First-principles data

PET-MAD-S 1.6 (machine-learned potential) run on Zr2TiVC4 in R3m finished: unit cell volume (hexagonal axes) = 271.8 Å³, number of formula units Z = 3
MACE-MPA-0 (machine-learned potential) run on ordered KO3I0.5Br0.5 in Cm finished: unit cell volume (20 atoms) = 387.6 Å³
PBE+U run on CaCoP2O7 in P-1 finished: unit cell volume (22 atoms) = 270.2 Å³
PET-OMat-S (machine-learned potential) run on MoPt2-type VPt2 finished: unit cell volume (6 atoms) = 88.20 Å³
r2SCAN+rVV10 run on InSnCrCl6 in P3 finished: unit cell volume = 221.9 Å³, number of atoms in the cell = 9
PET-MAD-S 1.6+D3(BJ) (machine-learned potential) run on Ga4AlN5 in R3m finished: unit cell volume (hexagonal axes) = 332.6 Å³, number of formula units Z = 3
r2SCAN meta-GGA run on thortveitite-type cadmium pyroarsenate finished: unit cell volume (22 atoms) = 302.7 Å³
optB88-vdW run on Zn4SSe3 in R3m finished: unit cell volume (hexagonal axes) = 537.0 Å³, number of formula units Z = 3
r2SCAN meta-GGA run on Al4Ga2NP2As3 in Cm finished: unit cell volume (Z = 2) = 473.4 Å³, volume per atom = 19.72 Å³
PET-OMAD-S (machine-learned potential) run on Rb4ClF3 in Pm-3m finished: unit cell volume = 211.4 Å³, number of formula units Z = 1
r2SCAN meta-GGA run on Hf2C in Fd-3m finished: unit cell volume = 789.6 Å³, number of formula units Z = 16, volume per atom = 16.45 Å³
GFN1-xTB (tight binding) run on Al4BP5 in Cm finished: unit cell volume = 388.7 Å³, number of formula units Z = 2